Computed values

GaGeLaZn₂ (Imm2) by DFT (PBEsol) => ΔHf -0.50 eV atom⁻¹
NiO₆SnTe (P3̄1c), (0001) face, outermost layer half a layer of NiTe, subsurface 3 O by r2SCAN+U => outward displacement of the outermost Ni atoms relative to the slab centre -1.30 angstrom, outward displacement of the outermost Te atoms relative to the slab centre -0.10 angstrom
Ag₈Ga (I4/mmm) by GFN1-xTB (tight binding) (remark: without LO-TO splitting) => highest optical phonon frequency at Γ 151 1/cm
CFe₂GeSc (Cmcm) by r2SCAN meta-GGA (remark: metallic, and in good metals electrons carry most of the heat) => bulk-to-shear modulus ratio 2.18, longitudinal wave velocity 6.15 km/s, shear-wave speed cs 3.28 km/s, vm 3.66 km/s, ΘD 463 K, amorphous limit of the lattice thermal conductivity 1.3 W/m·K
CSV₂ (R3̄m) by r2SCAN meta-GGA => product of resistivity and electron mean free path along the least favourable axis 61.8 ×10⁻¹⁶ Ω m²
Ag₆Ga₂Y (P4/mmm) by r2SCAN meta-GGA => mean Bader effective charge QB of Y 1.70 e, mean Bader effective charge QB of Ag -0.16 e, mean Bader effective charge QB of Ga -0.35 e
BiO₄Sc (Cmmm), (010) face by band alignment in G0W0 (on r2SCAN's bands) => ionisation energy of the most stable surface (G₀W₀) 8.70 eV, surface electron affinity from one-shot GW 6.71 eV
Bi₂Ni₂Pr (P4/nmm) by r2SCAN meta-GGA => ħω_p (intraband, unscreened) 3.76 eV, smallest principal Drude plasma energy ħω_p 3.15 eV, energy of the lowest plasmon mode 13.83 eV, plasmonic figure of merit −ε′/ε″ at 633 nm 0.07, solar absorptance at zero transmittance 44 %, daylight transmission at 10 nm thickness 28 %
CdHg₂SnTe₄ (I4̄) by CAM-B3LYP => theoretical minimum vertical band gap 3.822 eV
YbPdSn2 (Cmcm) by r2SCAN meta-GGA => n(Sn 5s) per atom summed over filled states 1.3, DOS-weighted average of E − EF over occupied Sn 5s states -7.62 eV, n(Sn 5p) per atom summed over filled states 2.6, DOS-weighted average of E − EF over occupied Sn 5p states -3.19 eV
N₂SiSn (Ima2) by r2SCAN meta-GGA => electron band mass 0.32 mₑ
a-La₀.₈Y₀.₂O₁.₂₉N₀.₁₄ gate dielectric on GaN by r2SCAN with hybrid band edges (remark: a learned potential made the glass) => VBO (GaN relative to La₀.₈Y₀.₂O₁.₂₉N₀.₁₄) -0.432 eV
Br₆CuKSb (C2) by r2SCAN+U+rVV10 => distance to the convex hull 61 meV atom⁻¹, volumetric mass density 3.97 g/cm3, SOC-corrected formation energy -0.838 eV atom⁻¹
C₃H₅N₅O₃Zn (Cc) by r2SCAN+rVV10 => theoretical band gap Eg 5.04 eV
Al₃Au₄CuSr₂ (P4̄m2) by r2SCAN meta-GGA => n(Cu 3d) per atom summed over filled states 9.8, DOS-weighted average of E − EF over occupied Cu 3d states -2.44 eV, n(Au 5d) per atom summed over filled states 9.7, DOS-weighted average of E − EF over occupied Au 5d states -5.27 eV, n(Al 3p) per atom summed over filled states 2.6, DOS-weighted average of E − EF over occupied Al 3p states -2.98 eV
Ir8Cu (I4/mmm) by r2SCAN meta-GGA => mean Bader effective charge QB of Ir -0.05 e, mean Bader effective charge QB of Cu 0.37 e
InO (I4/mmm), temperature: 900, bands: hse06, carriers: electrons, doping: 19 by strained cells' stresses (r2SCAN) => longitudinal modulus used as AMSET input 133 GPa
C₁₉H₁₅NO₂S (P1̄) by r2SCAN+rVV10 => energy spacing of the two uppermost valence bands 0.37 eV
As₃LaMg₃ (P6₃/mmc) by r2SCAN and r2SCAN+rVV10 (remark: has imaginary modes) => high-frequency dielectric constant ε∞ 8.85, real part of the refractive index 2.98, double refraction 0.081, R (below Eg) 0.247, optical polarizability 30.5 Å³ per formula unit, maximum polar-mode LO frequency ωLO 360 1/cm
F₆Rb₂SnZn (Fm3̄m) by r2SCAN meta-GGA => theoretical minimum direct band gap with spin-orbit coupling 4.26 eV
Bi₂Hf₂Ni₄Sb₂Zr (I4̄2m) by r2SCAN meta-GGA => Bi-site Vzz -23.5 ×10²¹ V/m², EFG asymmetry parameter η at the Bi site 0.09, unsigned quadrupole coupling constant (QCC) of Bi 240 MHz, highest NQR transition frequency for Bi 40.0 MHz, Sb-site Vzz 6.67 ×10²¹ V/m², EFG asymmetry parameter η at the Sb site 0.02
ZrNi2Zn (P63/mmc) by r2SCAN meta-GGA => ratio of absorption cross-section to particle volume for a small sphere suspended in water at wavelengths of 400 to 700 nm 17 μm²/μm³, ratio of absorption cross-section to particle volume for a small sphere suspended in water at wavelengths of 700 to 1350 nm 5.7 μm²/μm³
Tb5Sb3 (P63/mcm) by r2SCAN+rVV10 => mean atomic volume 27.3 Å³ per atom
CrN₅Ti₂Zr₂ (R3m), neutral vacancy on the Zr sublattice (VZr) (site 1 of 2), supercell size: 40 atoms, reference: pure elements by r2SCAN+rVV10 (remark: doubtful: it includes the strain energy of another functional's geometry) => formation energy 2.71 eV
amorphous Si49Y30B21 oxide by r2SCAN+rVV10 (remark: a learned potential made the glass) => harmonic heat capacity at 500 K 0.778 J/g·K, harmonic heat capacity at 600 K 0.824 J/g·K
LaBi3Mn8O20 (Pm) by r2SCAN+U => mean Bader effective charge QB of La 2.21 e, mean Bader effective charge QB of Bi 2.04 e, mean Bader effective charge QB of Mn 1.91 e, mean Bader effective charge QB of O -1.18 e
BaAgSbSe3 (P21/m), Bi substituting for Sb, 1 in 4 by PBEsol+D3(BJ) => theoretical widest gap in the density of states around EF 0.572 eV, theoretical highest occupied to lowest unoccupied eigenvalue gap 0.572 eV
AlAs₃In₅N₃ (P3m1), +3% shear, axes [0001] and [112̄0] by DFT (PBEsol) => density of states N(E) averaged over approximately EF ± 0.4 eV 0.112 states/eV per atom, strain energy 1.372 meV atom⁻¹, shear stress component 0.720 GPa
rubidium aluminate (Fd3̄m), conduction electrons by HSE06 + SOC => absolute Seebeck coefficient S(T = 300 K) at doping level N = 1e+18 cm⁻³ -373 μV/K, absolute Seebeck coefficient S(T = 300 K) at doping level N = 1e+19 cm⁻³ -185 μV/K, absolute Seebeck coefficient S(T = 300 K) at doping level N = 1e+20 cm⁻³ -54 μV/K
RbS₂ (I4̄2d) by r2SCAN+rVV10 => energy spacing of the two uppermost valence bands 0.00 eV
MnNb₂Ru (P4/mmm) by r2SCAN meta-GGA => unsigned quadrupole coupling constant (QCC) of Mn 5.02 MHz, highest NQR transition frequency for Mn 1.51 MHz, Ru-site Vzz 0.34 ×10²¹ V/m², EFG asymmetry parameter η at the Ru site 0.00, unsigned quadrupole coupling constant (QCC) of Ru 3.80 MHz, highest NQR transition frequency for Ru 1.14 MHz
CoNaP₂V (I4̄m2) by r2SCAN meta-GGA (remark: doubtful) => ΔHf -0.58 eV atom⁻¹